DFT results

RbAgI2 (Cmcm) was studied in r2SCAN+rVV10 shifted to the HSE06 gap, where its refractive index at long wavelengths equals 1.95, its electronic permittivity equals 3.82, its refractive index at 589 nm equals 2.03, its birefringence at long wavelengths equals 0.035, its birefringence at 589 nm equals 0.030 and its Abbe number equals 15.